DFT results

PtRb2H6 (space group P-3m1) by r2SCAN → cell volume V 143.6 Å³, number of formula units Z 1, volume per atom 15.96 Å³
C6H20CuMnO16 (space group P-1) by r2SCAN+U+rVV10 → cell volume V 368.7 Å³, number of formula units Z 1
BiPtSe (space group P213) by PET-MAD-S 1.6 (machine-learned potential) → cell volume V 276.2 Å³, number of atoms in the cell 12
NbTaAu3Ag3S8 (space group C222) by AM05 → cell volume V (Z = 2) 828.9 Å³
NbScBa2O6 (space group Amm2) by PBE → cell volume V (20 atoms) 292.5 Å³
Ni5Co (space group P-6m2) by PET-OMat-S (machine-learned potential) → cell volume V 64.84 Å³, number of atoms in the cell 6, volume per atom 10.81 Å³
InYCl2 (space group R3m) by PBE+D3(BJ) → cell volume V (hexagonal axes, 12 atoms) 308.0 Å³
CaLi2 (space group P6/mmm) by r2SCAN → cell volume V 88.83 Å³, number of atoms in the cell 3, volume per atom 29.61 Å³
SrMgSb (space group I4/mmm) by TM → cell volume V (12 atoms) 346.3 Å³, volume per atom 28.86 Å³
HfNbO4 (space group P-4m2) by LDA → cell volume V 61.53 Å³, number of atoms in the cell 6
Be2Li2PAs (space group P-6m2) by rSCAN → cell volume V 89.92 Å³, number of formula units Z 1, volume per atom 14.99 Å³
copper(II) metavanadate (CuV2O6) (space group P-1) by r2SCAN+U → cell volume V (Z = 1) 110.6 Å³
Pd15Fe4Cr (space group P4/mmm) by r2SCAN → cell volume V (Z = 1) 289.4 Å³
ordered Al0.125In0.125Ga0.75As (space group Pm) by PBE → cell volume V (16 atoms) 390.5 Å³, volume per atom 24.41 Å³
SnSi3GeC5 (space group C2221) by r2SCAN → cell volume V 466.9 Å³, number of formula units Z 4
Mn2Ba5Te2F10 (space group R-3m) by r2SCAN → cell volume V (hexagonal axes) 1292 Å³, number of atoms in the cell 57
TlMoO2(PO4) (space group Fddd) by r2SCAN → cell volume V (144 atoms) 2161 Å³
GaReW (space group P4/nmm) by vdW-DF-cx → cell volume V (Z = 2) 88.98 Å³
zinc-blende strontium monoxide by r2SCAN+U → cell volume V (8 atoms) 174.2 Å³
Ca4Mg2As2BiSb (space group Cm) by r2SCAN → cell volume V 568.0 Å³, number of atoms in the cell 20
lutetium hexaboride (LuB6) (space group Pm-3m) by rev-vdW-DF2 → cell volume V 67.09 Å³, number of atoms in the cell 7
SnHgN2 (space group R3m) by PET-MAD-S 1.6 (machine-learned potential) → cell volume V (hexagonal axes, Z = 3) 196.0 Å³
SnCr7 (space group Pm-3) by PBEsol → cell volume V (Z = 1) 99.10 Å³
AgCu2P2 (space group I4/mmm) by r2SCAN+rVV10 → cell volume V (Z = 2) 146.8 Å³
GaIn2Sc2Y2N7 (space group Imm2) by r2SCAN → cell volume V 349.5 Å³, number of atoms in the cell 28
TaAgCa2O6 (space group P21/m) by r2SCAN → cell volume V (Z = 2) 257.6 Å³, volume per atom 12.88 Å³
C49 titanium disilicide (space group Cmcm) by SevenNet-0 (machine-learned potential) → cell volume V 172.2 Å³, number of formula units Z 4, volume per atom 14.35 Å³
AgRh2Ca2 (space group C2/m) by r2SCAN+SOC → cell volume V 210.2 Å³, number of atoms in the cell 10
ordered Mg0.5Cd0.5SnO3 (space group R3) by HSE06 → cell volume V (hexagonal axes) 361.5 Å³, number of atoms in the cell 30
Pt3LaSe4 (space group Pm-3n) by LDA → cell volume V 333.4 Å³, number of atoms in the cell 16, volume per atom 20.84 Å³
Mn3Co2PtGe6 (space group Cmmm) by PET-OMat-S (machine-learned potential) → cell volume V (Z = 2) 366.0 Å³
Si6C5Ge (space group P3m1) by SevenNet-0 (machine-learned potential) → cell volume V 142.2 Å³, number of formula units Z 1